First-principles data

orthorhombic Pt$_3$Si; the RPA on formation and cohesion (on r²SCAN's orbitals); compound formation energy from RPA total energies -0.49 eV/atom; atomisation energy per atom within the random phase approximation (RPA) 5.79 eV/atom [observed: Pt3Si (phase not stated): formation enthalpy = -210.9 kJ/mol]
NaSr$_2$Y$_2$AsS$_4$(101) slab [C2/m, #12]; r2SCAN; surface energy σ 0.5 J/m^2
rock salt indium monoselenide [Fm$\bar{3}$m, #225]; vdW-DF3-opt2; volume per atom 25 Å3/atom
K$_2$CuAs [Cmcm, #63], conduction-band electrons; r²SCAN with spin–orbit coupling; thermoelectric power at room temperature and a carrier density of 1e+18 cm⁻³ -406 uV/K; thermoelectric power at room temperature and a carrier density of 1e+19 cm⁻³ -216 uV/K; thermoelectric power at room temperature and a carrier density of 1e+20 cm⁻³ -73 uV/K; thermoelectric power at room temperature and a carrier density of 1e+21 cm⁻³ -35 uV/K
LiLaTh$_2$N$_4$ [Cmcm, #63]; r2SCAN; band gap pressure coefficient -54.4 meV/GPa; calculated band-gap deformation potential dE_g/d ln V 6.75 eV; calculated hydrostatic deformation potential of the lowest direct gap (dE/d ln V) 7.52 eV; bulk modulus under hydrostatic loading 124 GPa
Al$_3$SbO$_6$ [Cmc2$_1$, #36]; r²SCAN+rVV10; E$_{form}$ -2.9 eV/atom
BaSbO2Cl [Cmcm], (010) surface, ending in half a plane of Cl over Ba, from the bulk band edges; HSE06; surface ionisation energy 6.3 eV
cubic barium fluoride [Fm$\bar{3}$m, #225], Cl incorporated on the F sublattice (Cl$_{F}$); r²SCAN with HSE06 band edges (remark: further charges may be stable); charge-state transition level (0/-1) referenced to the VBM 8.57 eV; charge-state transition level (0/-1) under the CBM 0.19 eV
TiVSnC [P$\bar{3}$m1, #164]; r²SCAN+rVV10; shear modulus 96 GPa; modulus of elasticity in tension 237 GPa
ordered Si$_{0.5}$Ge$_{0.5}$Se$_2$O$_6$ [P$\bar{1}$, #2]; r2SCAN; highest zone-center phonon frequency of the computed cell 876.9 cm^-1; mixing enthalpy with respect to P21/c GeSe$_2$O$_6$ and P21/c SiSe$_2$O$_6$ 1.381 meV atom⁻¹
Hf$_2$PtCu [P2$_1$/m, #11]; r2SCAN; CIELAB lightness 77; a* 0.00; CIELAB b* (+ yellow, − blue) 11; CIELAB chroma C* 11
KPbMnCl$_5$ [C2/c, #15]; r²SCAN+U+rVV10; EFG V$_{zz}$ (Mn) 1.75 ×10²¹ V/m²; Mn-site field-gradient asymmetry parameter 0.38; absolute value of eQV_zz/h at the manganese nucleus 13.9 MHz; highest nuclear quadrupole resonance frequency of manganese 4.07 MHz
FePt$_2$Cu$_3$ [Fddd, #70]; r²SCAN with spin–orbit coupling; spin contribution to the magnetization 0.52 T
NbMoGaC [P$\bar{3}$m1, #164]; r2SCAN; shear modulus 105 GPa; modulus of elasticity in tension 267 GPa; Poisson's coefficient ν 0.27; ρ$_{calc}$ 8.12 g cm⁻³; bulk modulus under hydrostatic loading 195 GPa; universal anisotropy index A^U 0.61
CoPt5 [C2/m]; r2SCAN; DOS(E$_F$) 0.83 per eV per atom
YAuOS [Cmme, #67], +2% biaxial strain in the (001) plane; r2SCAN; strain energy per atom 6.541 meV atom⁻¹; avg. in-plane stress (+ = tension) 2.938 GPa
ZnV$_4$GaC$_2$ [P$\bar{6}$m2, #187]; N12; calculated energy gap 0.0 eV
Co(BrO$_4$)$_2$·6H$_2$O [P$\bar{3}$m1, #164]; r²SCAN+rVV10; energy above hull (E$_{hull}$) 160 meV atom⁻¹; E$_{coh}$ per atom 3.26 eV/atom; ρ$_{calc}$ 2.70 g cm⁻³
Ca$_2$Pd$_4$ZnSn$_3$ [P$\bar{4}$m2, #115]; r2SCAN; minimum palladium–tin bond distance d$_{min}$ 2.59 Å; minimum palladium–zinc bond distance d$_{min}$ 2.62 Å; minimum calcium–tin bond distance d$_{min}$ 3.42 Å
In3AsSe3 [Cm], P on Se's site, site 2a at 0.68 0 0.53, in the growth that favours it most; r²SCAN+rVV10 with HSE06 band edges (remark: further charges may be stable); formation energy ΔE$_f$ with the Fermi level at the center of the bandgap 0.87 eV
tungsten pentafluoride [C2/c, #15]; r²SCAN+U+rVV10; spin splitting between the valence band edges 3.13 eV; energy of the other spin channel's band edge above the conduction band minimum 0.48 eV
TmWO$_4$Cl(010) slab [P$\bar{1}$, #2], terminated by Cl over O, from the bulk band edges; HSE06 (remark: 4f levels left out); surface ionisation energy 9.1 eV
B2 iron monosilicide; r2SCAN; ω$_p$ 2.2 eV; rms Fermi velocity √⟨v_F²⟩ 0.60 ×10⁶ m/s; spin-summed Fermi-level DOS 0.05 per eV per atom; λ 0.06; λ$_{tr}$ 0.07; phonon energy at which the cumulative transport electron-phonon coupling reaches half its total 15 meV
YFe$_2$Ge$_2$ [I4/mmm, #139], +2.25% biaxial strain in the (001) plane, other dimensions held; PBEsol; mean nearest-neighbor separation 2.491 Å; min. Fe–1NN distance 2.327 Å; maximum first-shell bond length around iron 2.327 Å